| Compound | Space group | Functional | Result |
|---|---|---|---|
| Si(SO4)2 | R-3c | r²SCAN+D4 | exfoliation energy per unit area 11.9 meV/Å^2 |
| CoCl2 | P42/nmc | r²SCAN+U+rVV10 | exfoliation energy per unit area 13.1 meV/Å^2 |
| ThAsBr | Pmmn | r²SCAN+rVV10 | exfoliation energy per unit area 15.4 meV/Å^2 |
| Zr2CCl2 | R-3m | vdW-DF3-opt2 | exfoliation energy per unit area 16.9 meV/Å^2 |
| RbRhP | P4/nmm | r²SCAN+rVV10 | exfoliation energy per unit area 24.4 meV/Å^2; exfoliation energy per unit area without the van der Waals term 19.3 meV/Å^2 |
| AcCl2F | P63/mmc | optB86b-vdW | exfoliation energy per unit area 13.9 meV/Å^2 |
| RhTeI | Pmmn | r²SCAN+rVV10 | exfoliation energy per unit area 18.4 meV/Å^2 |
| Nb2O2BrF5 | P1 | r²SCAN+rVV10 | exfoliation energy per unit area 8.9 meV/Å^2; depth of the freestanding layer's conduction band minimum below the vacuum level 6.41 eV |
| Mg5O4F2 | P-3m1 | vdW-DF3-opt2 | exfoliation energy per unit area 15.6 meV/Å^2 |
| Pt2Te3 | Pmmn | r²SCAN+D4 | exfoliation energy per unit area 17.5 meV/Å^2 |
| P2Te3 | Cm | r²SCAN+rVV10 | exfoliation energy per unit area 15.7 meV/Å^2 |
| BeBrF | Cmc21 | r²SCAN+rVV10 | exfoliation energy per unit area 10.8 meV/Å^2 |